Computed values

orthorhombic Y₆RhPt₅ (Immm, #71) | r²SCAN | average QTAIM atomic volume of Y: 14.4 Å³ | average QTAIM atomic volume of Rh: 25.5 Å³ | average QTAIM atomic volume of Pt: 27.9 Å³
rhombohedral ScMg₈Au₆ (R3̄, #148) | r²SCAN | average QTAIM atomic volume of Sc: 11.8 Å³ | average QTAIM atomic volume of Mg: 6.9 Å³ | average QTAIM atomic volume of Au: 39.2 Å³
monoclinic K₃Sc₂USe₆ (C2/m, #12) | r²SCAN+rVV10 | average QTAIM atomic volume of K: 21.1 Å³ | average QTAIM atomic volume of Sc: 11.2 Å³ | average QTAIM atomic volume of U: 22.1 Å³ | average QTAIM atomic volume of Se: 36.6 Å³
monoclinic Na₄CdUO₆ (C2/m, #12) | r²SCAN | average QTAIM atomic volume of Na: 7.8 Å³ | average QTAIM atomic volume of Cd: 15.6 Å³ | average QTAIM atomic volume of U: 14.2 Å³ | average QTAIM atomic volume of O: 15.5 Å³
gamma-magnesium silver antimonide | r²SCAN+rVV10 | average QTAIM atomic volume of Mg: 7.0 Å³ | average QTAIM atomic volume of Ag: 25.7 Å³ | average QTAIM atomic volume of Sb: 35.5 Å³
orthorhombic CsTlHI₃ (Cmcm, #63) | r²SCAN+rVV10 | average QTAIM atomic volume of Cs: 41.1 Å³ | average QTAIM atomic volume of Tl: 34.9 Å³ | average QTAIM atomic volume of H: 5.6 Å³ | average QTAIM atomic volume of I: 56.8 Å³
cubic MgNbNi₂ (Fm3̄m, #225) | r²SCAN | average QTAIM atomic volume of Mg: 5.1 Å³ | average QTAIM atomic volume of Nb: 15.4 Å³ | average QTAIM atomic volume of Ni: 17.5 Å³
hexagonal Ho₂OSeF₂ (P6₃/m, #176) | r²SCAN | average QTAIM atomic volume of Ho: 13.3 Å³ | average QTAIM atomic volume of O: 11.7 Å³ | average QTAIM atomic volume of Se: 28.9 Å³ | average QTAIM atomic volume of F: 12.3 Å³
monoclinic Y₂NI₃ (C2/m, #12) | r²SCAN+rVV10 | average QTAIM atomic volume of Y: 15.3 Å³ | average QTAIM atomic volume of N: 19.1 Å³ | average QTAIM atomic volume of I: 44.6 Å³
Ba8SbP3I4 (R-3m) | r²SCAN+rVV10 | average QTAIM atomic volume of Ba: 30.5 Å³ | average QTAIM atomic volume of Sb: 55.8 Å³ | average QTAIM atomic volume of P: 45.6 Å³ | average QTAIM atomic volume of I: 55.9 Å³
trigonal La₂Pd₄GaAl (P3̄m1, #164) | r²SCAN | average QTAIM atomic volume of La: 22.1 Å³ | average QTAIM atomic volume of Pd: 23.1 Å³ | average QTAIM atomic volume of Ga: 17.3 Å³ | average QTAIM atomic volume of Al: 11.5 Å³
trigonal CsRh(SO₄)₂ (P3̄, #147) | r²SCAN | average QTAIM atomic volume of Cs: 36.0 Å³ | average QTAIM atomic volume of Rh: 11.8 Å³ | average QTAIM atomic volume of S: 3.6 Å³ | average QTAIM atomic volume of O: 14.8 Å³
antiperovskite Sr3PbO (Pm-3m) | r²SCAN+rVV10 | average QTAIM atomic volume of Sr: 20.5 Å³ | average QTAIM atomic volume of Pb: 57.5 Å³ | average QTAIM atomic volume of O: 16.9 Å³
orthorhombic KCrF₄ (Cmcm, #63) | r²SCAN+U | average QTAIM atomic volume of K: 19.2 Å³ | average QTAIM atomic volume of Cr: 7.5 Å³ | average QTAIM atomic volume of F: 14.9 Å³
C16H6N4O4 (P21) | r²SCAN+rVV10 | average QTAIM atomic volume of C: 9.6 Å³ | average QTAIM atomic volume of H: 5.3 Å³ | average QTAIM atomic volume of O: 16.2 Å³ | average QTAIM atomic volume of N: 14.3 Å³
monoclinic Ba₂ScCl₇ (P2₁, #4) | r²SCAN+rVV10 | average QTAIM atomic volume of Ba: 26.6 Å³ | average QTAIM atomic volume of Sc: 9.5 Å³ | average QTAIM atomic volume of Cl: 30.3 Å³